## CsRbIrF6 (P312)
r2SCAN results
cell volume V (9 atoms): 208.3 Å³
volume per atom: 23.14 Å³

## tetragonal Zr2TiSb (No. 123)
SevenNet-l3i5 (machine-learned potential) results
conventional cell volume: 83.68 Å³
number of atoms in the cell: 4
volume per atom: 20.92 Å³

## tetragonal MgTaRh2 (No. 139)
r2SCAN results
cell volume (Z = 2): 121.6 Å³
volume per atom: 15.20 Å³

## monoclinic MgCdHg4S6 (No. 8)
PBEsol results
cell volume V: 596.7 Å³
number of formula units Z: 2